Calculated properties

According to HSE06, Nb$_3$SI$_6$Br (space group P3m1) has a theoretical least direct gap of 1.22 eV, a theoretical band gap with spin-orbit coupling of 1.12 eV and a theoretical least direct gap with spin-orbit coupling of 1.12 eV. At the HSE06 level, C2Br2F4 (space group P21/c) shows a theoretical least direct gap of 5.92 eV, a theoretical band gap with spin-orbit coupling of 5.62 eV and a theoretical least direct gap with spin-orbit coupling of 5.75 eV. According to r2SCAN, Cs2CdH4 (space group Pnma) has a theoretical least direct gap of 4.28 eV. According to HSE06, Sr$_4$NF$_5$ (space group Immm) has a theoretical least direct gap of 2.83 eV and a theoretical band gap with spin-orbit coupling of 2.73 eV.